Formula; Space group; Method; Cell volume [Å³]; Number of formula units Z
Bi4As4Se8TeS3; Pm, monoclinic; PET-MAD-S 1.6+D3(BJ) (machine-learned potential); 530.9; 1